DFT results

r2SCAN shifted to the HSE06 gap predicts that cubic Ba₂PaVO₆ [Fm3̄m] has an α at 589 nm (direct transitions only) of 0.00 per μm and an ideal solar cell efficiency for a 0.5 μm thick absorber with direct absorption only of 0.7 %.
DFT-HSE06 predicts that orthorhombic Cd₂ZnSe₂S [Cmc2₁] has a calculated minimum direct energy gap of 1.96 eV, a ρ_calc of 5.18 g/cm^3 and a signed distance to the hull of all other phases (positive above) of 23 meV per atom.
DFT-r2SCAN gives cubic KP₆ [Pm3̄m] a C11 of -10.44 GPa, a C12 of 6.71 GPa and a C44 of -4.03 GPa.
DFT-r2SCAN gives orthorhombic TbAsSe [Pnma] (for T = 300 K) (remark: metallic, and in good metals electrons carry most of the heat; the lattice part leaves out scattering by electrons, so may be too high) a κ_L along a of 2.9 W m⁻¹ K⁻¹, a phonon thermal conductivity along b of 8.0 W m⁻¹ K⁻¹ and a lattice thermal conductivity κ_l in the c direction of 6.8 W m⁻¹ K⁻¹.
DFT-r2SCAN gives hexagonal Sc₃Pd₂Zn₃ [P6̄2m] a modulus of the palladium nuclear quadrupole coupling e²Qq/h of 196 MHz, a highest nuclear quadrupole resonance frequency of palladium of 58.7 MHz, an EFG V_zz (Zn) of 5.33 ×10²¹ V/m², a Zn-site field-gradient asymmetry parameter of 0.76, a modulus of the zinc nuclear quadrupole coupling e²Qq/h of 15.7 MHz and a highest nuclear quadrupole resonance frequency of zinc of 4.32 MHz.
DFT-r2SCAN gives cubic Sr₂ZnRhO₆ [Fm3̄m] a modulus of the oxygen nuclear quadrupole coupling e²Qq/h of 5.87 MHz and a highest nuclear quadrupole resonance frequency of oxygen of 1.76 MHz.
DFT-r2SCAN gives orthorhombic ScMgZn₂ [Cmcm] an ε_2^inter(3 eV) of 12 and an ε_2^inter(5 eV) of 7.8.
HSE06+BSE gives trigonal PdO₂ [P3̄m1] a RI at 589 nm (incl. excitons) of 3.676.